the V-Cr-Mo compound V6CrMo3 [Amm2] was studied in r2SCAN meta-GGA, where its mean separation ⟨d⟩ between molybdenum and its 8 closest neighbors equals 2.611 Å.